[r²SCAN] trigonal Ti2MoVN4 (space group P3m1), with the lattice vectors of Cr2MoVN4: mean nearest-neighbour (NN) spacing = 2.052 Å, average distance from the Ti site to its 6 nearest neighbors = 2.071 Å
[r2SCAN+rVV10] orthorhombic SrPb4Te5 (space group Immm): modulus of rigidity (G) = 25 GPa, elastic modulus = 62 GPa
[HSE] cubic CmGa15As16 (space group I-43m): computed band-gap energy = 1.3 eV
[r2SCAN+U+rVV10 shifted to the HSE06 gap] triclinic RbKCo2Cl8 (space group P-1): index of refraction at 52° to the b-axis for a wavelength of 589 nm = 1.90, refractive index for 589 nm light polarised at an angle of 23° to the a-axis = 1.94, index of refraction at 589 nm for light polarized 37° from the c-axis = 1.95
[r2SCAN+rVV10] triclinic TlBi11O6F24 (space group P1): volume per atom = 14 Å³ per atom
[r2SCAN+rVV10] monoclinic Ba2PdBi2 (space group C2/m): formation energy = -0.9 eV/atom
[r2SCAN+rVV10] monoclinic BiSbAs (space group Cm): L* = 86, CIELAB a* (+ red, − green) = -1, b* (CIELAB color) = -4, C*ab = 5
[r2SCAN+rVV10] triclinic C22H24N2O8 (space group P-1): modulus of rigidity (G) = 6.6 GPa, elastic modulus = 17.3 GPa, transverse contraction ratio = 0.32, density ρ = 1.48 g/cm3, K = 12.1 GPa, universal anisotropy factor AU = 17
[PET-OMat-S (machine-learned potential)] hexagonal HfCu2Al (space group P6_3/mmc): elastic constant C44 = 71.47 GPa, VRH Poisson's ratio = 0.268, longitudinal sound speed in the polycrystalline material = 4.977 km s⁻¹, transverse sound velocity vt of the polycrystalline aggregate = 2.801 km s⁻¹, θD from elastic constants = 374.5 K
[HISS] In6NAs5 (space group Cm): computed energy separation between the highest filled and lowest empty states = 0.178 eV
[r2SCAN with HSE06 band edges] CdGaAsS (space group R3m), In on Cd's site: (+/0) donor level below the conduction band = 0.01 eV
[r²SCAN] rhombohedral Zn2GaSbO6 (space group R3): isochoric specific heat capacity (298 K) = 0.455 J g⁻¹ K⁻¹
[r²SCAN] orthorhombic Pd6AuAl2 (space group Fmmm): unscreened free-carrier plasma energy ħω_p = 6.16 eV, unscreened plasma energy (minimum over polarisation directions) = 5.97 eV, plasmonic FOM (−Re ε/Im ε) at 633 nm = 0.53, solar absorptivity of the opaque material = 34 %, daylight transmittance of a 10 nm film = 31 %, hyperbolic window width = 0.00 eV
[r²SCAN] cubic Sc7Hf (space group Fm-3m): optical absorption per unit volume of a small spherical particle in water between 400 and 700 nm = 24 μm²/μm³, optical absorption per unit volume of a small spherical particle in water between 700 and 1350 nm = 6.5 μm²/μm³
[r²SCAN] Cu3TaTeSe3 (space group R3m): C11 = 66.1 GPa, C12 = 18.7 GPa, C13 = 24.6 GPa, C33 = 69.0 GPa, C44 = 27.8 GPa, C14 = 2.6 GPa
[r2SCAN+rVV10 with HSE06 band edges] Ni(001) coating on WO3(−101) (monoclinic tungsten trioxide type): Schottky barrier to the conduction band = 0.06 eV
[HSE] monoclinic KSb2 (space group C2/m): electronic contribution to the dielectric constant = 12.5, refractive index (RI) = 3.54, Δn = 1.699, R (below Eg) = 0.313, electronic polarizability = 19.9 Å³ per formula unit
[r2SCAN+rVV10 shifted to the HSE06 gap] C12H14Br2SiZr (space group C2/c): refractive index in the long-wavelength limit = 1.84, electronic contribution to the dielectric constant = 3.38, real part of the complex refractive index at 589 nm = 1.89, long-wavelength birefringence = 0.042, birefringence at 589 nm = 0.049, Abbe number (νd) = 22
[r2SCAN+rVV10] monoclinic RbKBeI4 (space group P2_1/m): energy separation between the two highest valence bands = 0.01 eV
[r2SCAN+rVV10] monoclinic Rb2PbSeS (space group P2_1/m): b-axis hole mass mh,b = 0.46 mₑ, hole eff. mass (18° from a) = 2.8 mₑ, hole mass 18° off the ab-plane normal = 4.2 mₑ
[r2SCAN+rVV10] orthorhombic Dy2(CN2)NBr (space group Cmmm): volume per atom = 16 Å³ per atom
[BEEF-vdW] trigonal TlAgSe2 (space group P-31m): computed band-gap energy = 0.0 eV [measured: TlAgSe2 (phase not stated): band gap = 0.7 eV]
[HSE] orthorhombic Ba3GeSe4 (space group Pmn2_1): computed smallest direct gap = 2.69 eV, computed energy gap including spin-orbit interaction = 2.67 eV
[r2SCAN+rVV10] monoclinic TlSrAsS4 (space group P2_1/m): hull distance = 0.0 meV per atom, E_coh = 3.74 eV/atom, density ρ = 4.47 g/cm3, formation energy with SOC = -0.906 eV/atom
[r²SCAN] tetragonal SrCaPd2 (space group P4/mmm): unscreened free-carrier plasma energy ħω_p = 3.54 eV, unscreened plasma energy (minimum over polarisation directions) = 3.19 eV, lowest plasmon frequency = 9.55 eV, plasmonic FOM (−Re ε/Im ε) at 633 nm = 0.97, solar absorptivity of the opaque material = 37 %, daylight transmittance of a 10 nm film = 44 %
[r2SCAN + SOC] triclinic HfTi3O8 (space group P-1), electrons in the conduction band (remark: The electrons are so heavy that they may hop rather than move in bands, which the calculation assumes): Seebeck coefficient (1e+18 cm⁻³ doping, 300 K) = -763 μV/K, Seebeck coefficient (1e+19 cm⁻³ doping, 300 K) = -564 μV/K, Seebeck coefficient (1e+20 cm⁻³ doping, 300 K) = -367 μV/K, Seebeck coefficient (1e+21 cm⁻³ doping, 300 K) = -180 μV/K
[r²SCAN] monoclinic strontium zinc tungstate: absolute value of eQV_zz/h at the zinc nucleus = 0.999 MHz, position of the highest-frequency peak in the zinc NQR spectrum = 0.298 MHz, tungsten electric field gradient (Vzz) = 1.43 ×10²¹ V/m², (Vxx − Vyy)/Vzz at the W site = 0.65
[GGA-PBEsol] trigonal Ag3RhCo6 (space group P3m1), with the lattice vectors of Ir3RhCo6: mean nearest-neighbour (NN) spacing = 2.465 Å, average distance from the Ag site to its 12 nearest neighbors = 2.632 Å
[r2SCAN and r2SCAN+rVV10] monoclinic Ba2SiSe4 (space group P2_1/m): electronic contribution to the dielectric constant = 5.18, phonon contribution to the static permittivity = 7.73, refractive index (RI) = 2.28, Δn = 0.047, R (below Eg) = 0.152, electronic polarizability = 29.2 Å³ per formula unit
[vdW-DF-C09] TaVIr2 (space group P4/mmm), 2 + 2 superlattice (remark: doubtful: it includes the strain energy of another functional's geometry): formation energy = -0.6 eV/atom
[r2SCAN+rVV10] Sr11InP9 (space group Iba2): per-atom electron population of the occupied In(5s) states = 1.1, centroid of the occupied In 5s PDOS (E_VBM = 0) = -6.20 eV, per-atom electron population of the occupied In(5p) states = 2.0, per-atom electron population of the occupied P(3p) states = 4.7, centroid of the occupied P 3p PDOS (E_VBM = 0) = -1.50 eV
[r2SCAN+rVV10 and r2SCAN] orthorhombic Cd2ZnSe2S (space group Cmc2_1): electron polaron coupling constant α = 0.450, stabilisation energy of the electron polaron = 13 meV, polaron effective mass m*p (electron) = 0.14 mₑ, Fröhlich α (holes) = 1.03, hole polaron binding energy = 31 meV, averaged LO-phonon energy ELO = 30 meV